Computed values

When Kr in P63/mmc, hexagonal is calculated with vdW-DF3-opt1, the lowest optical phonon at the zone centre (negative if imaginary) is 27.69 cm⁻¹.